Simulation summary

crystal & symmetry & system & method & me* [m_e] & experimental value \\
\hline
Cl6 Cs1 Rb1 Sn1 & F-43m & - & DFT-PBE & 0.63 & - \\
rhombohedral BaTiO3 & R3m & +3% uniaxial strain along [0001] & DFT-PBE & 1.23 & unstrained BaTiO3 (phase not stated): electron mass = 10 m_e (smallest effective mass, slightly oxygen-deficient) \\
half-Heusler HfPtGe & F-43m & uniaxially strained by +2.4% along [001] & DFT-PBE & 1.07 & - \\
B3 zinc monoxide & - & under uniaxial strain of +2.4% in the [110] direction, other dimensions fixed & DFT-r2SCAN & 0.18 & unstrained ZnO (hexagonal, P63mc): electron mass = 0.27 m_e (300 K) \\